Computed values

When Ta$_2$W$_3$Ti$_2$ in R-3m is calculated with HSE, the density of states within about 0.2 eV of the Fermi level is 0.899 states/eV per atom.
When NaSr$_3$Pd in I4mm is calculated with AM05, the density of states within about 0.2 eV of the Fermi level is 0.820 states/eV per atom.
We ran GGA-PBEsol on Ti$_2$Cu$_2$C in R-3m (on the lattice of Ti2Au2C) and found that its density of states within about 0.2 eV of the Fermi level is 0.560 states/eV per atom, its Drude plasma energy (mean over directions) is 2.290 eV, its Drude plasma energy (in the basal plane) is 2.118 eV, its Drude plasma energy (along c) is 2.600 eV, its resistivity times mean free path, ρλ (mean over directions) is 23.70 10⁻¹⁶ Ω m² and its resistivity times mean free path, ρλ (in the basal plane) is 26.06 10⁻¹⁶ Ω m².
When YInSc$_2$Te$_2$ in P4mm (+1.6% biaxial strain in the (001) plane, other dimensions held) is calculated with GGA-PBEsol, the density of states within about 0.2 eV of the Fermi level is 0.981 states/eV per atom, the energy relative to the unstrained cell is 4.433 meV/atom and the mean in-plane stress, positive in tension is 1.787 GPa.